Within r2SCAN meta-GGA, rock salt CNb in Fm3̄m is found to have a near-Fermi-level density of states (DOS, window half-width ≈ 0.2 eV) of 0.360 states/eV per atom, an avg. Fermi velocity v_F of 8.285 10⁵ m/s, a G_Hill of 206.8 GPa, an isotropic Young's modulus in the Voigt–Reuss–Hill (VRH) scheme of 507.8 GPa, a stiffness matrix element C11 of 659.7 GPa and a stiffness matrix element C12 of 136.7 GPa. In the lab, CNb (Fm-3m) shows a shear modulus of 167 GPa (average shear modulus), a Young's modulus of 580 GPa, a C11 of 620 GPa (rock salt, single crystal) and a C12 of 200 GPa (rock salt, single crystal).

Within r2SCAN with HSE06 band edges, an Y monovacancy (VY) in M-NbO₄Y (remark: further charges may be stable) is found to have a transition level (0/3−) above E_v of 1.35 eV and a transition level (0/3−) below E_c of 3.89 eV.

CdSSnTe in Pmm2 was studied in DFT (PBEsol), where its frequency of the lowest Γ-point optical mode (negative values denote imaginary frequencies) equals 50.09 cm⁻¹.

Within r2SCAN meta-GGA, Ca2Pt2Cu in C2/c is found to have an unscreened plasma frequency of 3.66 eV, a √⟨v_F²⟩ of 5.66 ×10⁵ m/s, a ρ_0λ product of 21.9 ×10⁻¹⁶ Ω m², a ħω_p,min of 3.30 eV, a largest principal plasma frequency of 4.03 eV and a resistivity × MFP along the best axis of 19.1 ×10⁻¹⁶ Ω m².

Within r2SCAN meta-GGA, MgPt6B3 in Cm is found to have a Fermi-level density of states g(E_F) in the presence of SOC of 0.25 per eV per atom and a spin-orbit-corrected cohesive energy E_coh of 5.50 eV atom⁻¹.

A Bi monovacancy (VBi) in Bi₂Ca₂O₅ in P2₁/c was studied in r2SCAN with HSE06 band edges (remark: By its imaginary polar vibration the perfect crystal would distort at 0 K, and these numbers are for the undistorted form), where its zero-phonon line energy E_ZPL for capture of an electron by the defect with charge -2 equals 1.83 eV, its Franck–Condon shift for electron capture at charge -2 equals 0.90 eV, its mean phonon energy of the q → q − 1 electron-capture transition with q = -2 equals 41 meV, its lower limit of the Huang-Rhys parameter for electron capture at q = -2 equals 21.6, its classical barrier height E_b for radiationless electron capture at defect charge -2 equals 0.24 eV and its PL band maximum ħω_max for radiative capture of a CBM electron in charge state -2 equals 0.93 eV.

Hf₃N₈Sc₃Ta in R3̄m was studied in r2SCAN meta-GGA, where its volume per atom equals 12.0 Å³/atom.

Within r2SCAN meta-GGA, Mo₄TaTi in Cmmm is found to have an interband imaginary permittivity ε″ at 3 eV of 22 and an interband imaginary permittivity ε″ at 5 eV of 19.

ordered Sc₀.₅Al₀.₅N in Pna2₁ was studied in HSE06 hybrid DFT, where its heat of formation equals -1.61 eV atom⁻¹.

Ag₂BFO₂ in Cmcm was studied in r2SCAN+SOC, where its intrinsic Seebeck coefficient at 900 K with DOS scattering equals -832 μV/K.

the Ia3̄d Y₃Al₅O₁₂(110)/F4̄3m NbFeSb(110) interface was studied in r2SCAN+rVV10, where its closest atomic contact across the interface equals 1.88 angstrom.

Within HSE06+BSE, C₄H₁₂F₄O₂Se₂Sn₂ in P1̄ is found to have a binding energy of the first direct exciton of 1.696 eV, an excitation energy of the lowest-lying bright excitonic state of 3.344 eV and a BSE refractive index at 589 nm of 1.933.